Calculated properties

formula & space group & method & result \\
\hline
Nb3N5 & Cmcm & SevenNet-l3i5 (machine-learned potential) & cell volume (32 atoms) 425.4 Å³ \\
niobium(IV) selenide & P63/mmc & r2SCAN+rVV10 & cell volume (6 atoms) 132.8 Å³ \\
InTi3 & Pm-3m & r2SCAN-L & cell volume 71.82 Å³; number of atoms in the cell 4 \\
CdAu2Sn & Fm-3m & r2SCAN & cell volume 327.1 Å³; number of formula units Z 4 \\